Calculated properties

crystal	space group	system	functional	result
Zr7TiSi4	Amm2	-	r2SCAN	electronic density of states near the Fermi level (within about 0.4 eV) 0.526 states/eV per atom; mixing enthalpy with respect to I4/mcm Zr2Si and I4/mcm Ti2Si 20.53 meV/atom
GdCo2Ge2	I4/mmm	-	TM	electronic density of states near the Fermi level (within about 0.4 eV) 0.625 states/eV per atom; largest single-site spin moment (m_max) 6.820 μB
Ti2WMoS2Se6	Pmm2	biaxial ε_∥ = +2%, (010) plane	v2-sregTM	electronic density of states near the Fermi level (within about 0.4 eV) 0.555 states/eV per atom
LaGa2	Fd-3m	-	MS-PBEl	electronic density of states near the Fermi level (within about 0.4 eV) 0.541 states/eV per atom
Nb9Fe2Ru	C2/m	biaxial ε_∥ = -1%, (001) plane	HSE06	electronic density of states near the Fermi level (within about 0.4 eV) 0.465 states/eV per atom; E(ε) − E(0) 3.651 meV/atom; mean in-plane stress (negative in compression) -3.656 GPa
CaMg2Hf9C3	P-3m1	-	r2SCAN	electronic density of states near the Fermi level (within about 0.4 eV) 0.575 states/eV per atom
Ta5NbRu2	I4/mmm	-	r²SCAN+SOC	electronic density of states near the Fermi level (within about 0.4 eV) 0.519 states/eV per atom; mixing enthalpy with respect to P4/mmm Ta3Ru and P4/mmm Nb3Ru -8.353 meV/atom
Nb2FeB2	P4/mbm	-	r2SCAN	electronic density of states near the Fermi level (within about 0.4 eV) 0.354 states/eV per atom; spin polarization P close to the Fermi level 6.82 %; largest single-site spin moment (m_max) 2.334 μB
Si2CGe	Pmc21	Al substituting for Si (site 1 of 4), 1 in 16	WC	electronic density of states near the Fermi level (within about 0.4 eV) 0.117 states/eV per atom
Zr4AuN3	P6_3/mmc	S replacing N (SN) (site 2 of 2), site fraction 1/18	r2SCAN	electronic density of states near the Fermi level (within about 0.4 eV) 0.407 states/eV per atom
HfZrGe2Sb2	Imma	-	AM05	electronic density of states near the Fermi level (within about 0.4 eV) 0.353 states/eV per atom
TaPt2S2Se4	P3m1	-	r²SCAN+D3(BJ)	electronic density of states near the Fermi level (within about 0.4 eV) 0.236 states/eV per atom
C15 TiCo2	Fd-3m	Be replacing Co (BeCo), site fraction 1/16	PBEsol	electronic density of states near the Fermi level (within about 0.4 eV) 1.343 states/eV per atom
MgMoSe4	P2/c	-	LDA	electronic density of states near the Fermi level (within about 0.4 eV) 0.490 states/eV per atom
Co4HfZrGe4	Cmmm	-	WC	electronic density of states near the Fermi level (within about 0.4 eV) 0.692 states/eV per atom
Ni2Ge	P6_3/mmc	-	vdW-DF-cx	electronic density of states near the Fermi level (within about 0.4 eV) 0.572 states/eV per atom